hafnium tungsten carbide Hf3WC4 (Cmmm), dilute H solute
functional: r2SCAN meta-GGA
enthalpy of solution of H substituting for C: -0.19 eV
solution energy of H on the C site at saturation: 0.04 eV
relaxation volume of H on the C site: 1.2 Å3